Computed values

[PBEsol] trigonal Mg3Zn3Se4Te2 (P3m1, No. 156): calculated minimum direct band gap = 0.964 eV
[optB88-vdW] W3MoS6Se2 (P3m1): calculated minimum direct band gap = 0.947 eV
[WC] trigonal RbCu3O2 (P-3m1, No. 164): calculated minimum direct band gap = 1.466 eV
[LC-ωPBE] orthorhombic CaS2 (calcium disulfide) (Immm, No. 71), keeping the BaS2 lattice: calculated minimum direct band gap = 8.038 eV
[HISS] monoclinic Ag2CO3 (silver carbonate) (P2_1/m, No. 11), shear strain of +2.25% between the [001] and [010] directions: calculated minimum direct band gap = 3.642 eV, strain energy = 0.505 meV/atom, σ_shear = 0.537 GPa
[vdW-DF2] orthorhombic ZnSiN2 (Pna21): calculated minimum direct band gap = 3.306 eV
[r²SCAN50] trigonal Hf2SnSSe5 (P3m1, No. 156): calculated minimum direct band gap = 3.998 eV
[HISS] triclinic CaGe2O5 (P-1, No. 2), (100) biaxial strain, ε∥ = +2%, ε⊥ = 0: calculated minimum direct band gap = 5.512 eV, strain energy = 10.49 meV/atom, average in-plane stress (tensile positive) = 7.171 GPa
[HISS] rhombohedral LaAuO2 (R-3m, No. 166), at 8 GPa: calculated minimum direct band gap = 4.032 eV
[PBE0] monoclinic CaV2O6 (calcium metavanadate) (C2/m, No. 12): calculated minimum direct band gap = 5.253 eV
[HSE06] rhombohedral MgLa2HfO6 (R-3, No. 148): calculated minimum direct band gap = 6.314 eV
[PBEsol] tetragonal FrNa2AsS4 (I-42m, No. 121), (100) biaxial strain, ε∥ = +2.25%, ε⊥ = 0: calculated minimum direct band gap = 2.070 eV